Calculated properties

tetragonal TbCuP₂ (I4̄m2) was studied in DFT-PBEsol (remark: another spin order may be lower), where its net moment per formula unit equals 5.75 μB.

Ra2MgTeO6 (Fm-3m) was studied in DFT-r2SCAN, where its net moment per formula unit equals 0.00 μB.

Within DFT-r2SCAN, orthorhombic Cs₂Zn₃GeSb₄ (C222) is found to have a net moment per formula unit of 0.00 μB.

Within DFT-r2SCAN, Os2HfSi (Fm-3m) is found to have a net moment per formula unit of 0.00 μB.

triclinic BaSrCd(CN)₆ (P1) was studied in DFT-r2SCAN, where its net moment per formula unit equals 0.00 μB.

monoclinic CsRbSc₂Hf₆N₁₀ (Pm) was studied in DFT-r2SCAN, where its net moment per formula unit equals 0.00 μB.

Within r2SCAN+U+rVV10, Mn3GeBr8 (R-3m) is found to have a net moment per formula unit of 0.00 μB.

V3Cr6Co3C2 (Imm2) was studied in DFT-PBE, where its net moment per formula unit equals 0.01 μB.

Within DFT-r2SCAN, orthorhombic Fe₅Ni₃ (Cmmm) is found to have a net moment per formula unit of 16.12 μB.

tetragonal LiZr₃In₄ (P4/mmm) was studied in r2SCAN+rVV10, where its net moment per formula unit equals 0.00 μB.

rhombohedral La₂CuFeO₆ (R3̄) was studied in r2SCAN+U, where its net moment per formula unit equals 3.0 μB.

Within DFT-HSE06, rhombohedral EuIrCuZn (R3m) (remark: another spin order may be lower) is found to have a net moment per formula unit of 7.07 μB.

Within PW91, orthorhombic HfTiV₂O₈ (C222) (remark: another spin order may be lower) is found to have a net moment per formula unit of 1.94 μB.

Within r2SCAN-L, orthorhombic NpAu₂Ge₂ (Fmmm) (remark: not the ground state) is found to have a net moment per formula unit of 3.99 μB.

Within DFT-r2SCAN, rhombohedral Ni₂SeS (R3m) is found to have a net moment per formula unit of 0.06 μB.

trigonal Sc₂NbWCN₃ (P3m1) was studied in DFT-r2SCAN, where its net moment per formula unit equals 0.00 μB.

monoclinic Ba₂CuTaTe₅ (Pm) was studied in DFT-r2SCAN, where its net moment per formula unit equals 0.00 μB.

tetragonal RbCr₂OF₅ (I4₁md) was studied in r2SCAN+U, where its net moment per formula unit equals 0.00 μB.

Sr5Sn2Ge (I4/m) was studied in DFT-r2SCAN, where its net moment per formula unit equals 0.97 μB.

monoclinic AcSn₂Br₇ (P2₁) was studied in r2SCAN+rVV10, where its net moment per formula unit equals 0.00 μB.

kagome metal CsTi₃Bi₅ was studied in optB86b-vdW, where its net moment per formula unit equals 0.00 μB.

Within r2SCAN+rVV10, rhombohedral RuIr₃Sb₃Te₂S₃ (R3) is found to have a net moment per formula unit of 0.00 μB.

Within r2SCANh, ZrGe7Si16S48 (C2) is found to have a net moment per formula unit of 0.00 μB.

triclinic Ca₁₂Ti₁₁Si(BO₃)₂₄ (P1̄) was studied in DFT-r2SCAN, where its net moment per formula unit equals 0.00 μB.